When Cd6 S5 Se1 [P31m] is calculated with PET-OMat-S (machine-learned potential), the unit cell volume (Z = 1) is 321.1 Å³. We ran optB88-vdW on Ir1 Ti1 V3 Zr1 [R3m] and found that its unit cell volume (hexagonal axes) is 284.9 Å³ and its number of formula units Z is 3. When TiCo2Zn [P4/mmm] is calculated with r2SCAN meta-GGA, the unit cell volume is 49.64 Å³ and the number of atoms in the cell is 4. When alpha-ReO2 is calculated with r2SCAN meta-GGA, the volume of the conventional unit cell is 130.1 Å³, the number of formula units Z is 4 and the volume per atom is 10.84 Å³.